Simulation summary

formula; symmetry; case; theory; remark; E_vac − E_CBM [eV]
Pr(SO₄)Cl(100) surface; P2₁/c, No. 14; outermost layer half a plane of O, subsurface SO, from the bulk band edges; r2SCAN; 4f levels left out; 3.48
CuZn₂GaTe₄ (copper zinc gallium telluride); I4̄2m, No. 121; (110) surface plane, outermost layer Zn₂Te₂, subsurface CuGaTe₂, from the bulk band edges; r2SCAN+rVV10; -; 3.84
SiTe₂; P2₁/c, No. 14; two-dimensional crystal, 2 monolayers; PBEsol; -; 3.94
HgBiAs; -; (11-20) film, about 8 Å thick, with Zn for the outermost Hg; HSE06; -; 3.72
T′-phase Nd₂CuO₄(001) surface; -; outermost layer half a plane of CuO₂, subsurface Nd, from the bulk band edges; r2SCAN; 4f levels left out; 5.94
Cu₂InAlS₄ (copper indium aluminum sulfide); I4̄2m, No. 121; (102) surface plane, outermost layer S, subsurface Cu₂InAlS₂, from the bulk band edges; HSE06; -; 4.28
BaNb2O6; Pmma; (100) surface, ending in half a plane of BaO over O, from the bulk band edges; r2SCAN; -; 3.37
Ba3Ga2ZrO8; P-3m1; (11-22) surface, ending in Ga over BaO, from the bulk band edges; HSE06; -; 0.05
Al2MnWO8; Cmmm; (010) surface, 9.7 Å film; HSE06; -; 6.18
Cs₂Al₂As₂O₇(010) surface; Imm2, No. 44; outermost layer half a plane of Cs₂O, subsurface AlO, from the bulk band edges; HSE06; -; 0.54
Sr5In2P6; Pbam; (010) surface, ending in half a plane of Sr over Sr and P, from the bulk band edges; HSE06; -; 1.74
La3NiAlS7; P63; (11-20) surface, ending in half a plane of S over half a plane of Ni2Al2S2, half a plane of S and La, from the bulk band edges; HSE06; -; 3.25